GeTi (P4/nmm, tetragonal)
functional: PET-OMat-S (machine-learned potential)
unit cell volume (Z = 2): 66.28 Å³

MgSe2Te2Zn3 (Pm, monoclinic)
functional: HSE
unit cell volume (8 atoms): 215.5 Å³

Ta2Mo2CN (P-3m1)
functional: MACE-MPA-0 (machine-learned potential)
unit cell volume: 78.62 Å³
number of formula units Z: 1

As4Cu3W (P2/m, monoclinic)
functional: r2SCAN+rVV10
unit cell volume: 261.4 Å³
number of formula units Z: 2

MoNb5 (Cmmm, orthorhombic)
functional: TM
cell volume V (Z = 2): 208.7 Å³

Ba2S5Se3Ta4 (Pm, monoclinic)
functional: r2SCAN+rVV10
conventional cell volume: 325.1 Å³
number of formula units Z: 1

MnPd3Zn12 (P4/mmm, tetragonal)
functional: r²SCAN
unit-cell volume (16 atoms): 221.9 Å³

HLaO (R-3m, rhombohedral)
functional: GGA-PBEsol
volume of the unit cell (hexagonal axes): 274.9 Å³
number of formula units Z: 6
volume per atom: 15.27 Å³

Mo9Se11 (P6_3/m, hexagonal)
functional: r²SCAN
conventional cell volume: 964.8 Å³
number of formula units Z: 2
volume per atom: 24.12 Å³

O7OsSr3Zr (I4mm, tetragonal)
functional: GGA-PBEsol
unit cell volume: 331.2 Å³
number of formula units Z: 2

Na6NbPS8 (P-4m2, tetragonal)
functional: r²SCAN
unit cell volume (Z = 1): 638.0 Å³
volume per atom: 39.87 Å³

Y2Se3 (P-3m1)
functional: r2SCAN+rVV10
volume of the conventional unit cell: 142.8 Å³
number of atoms in the cell: 5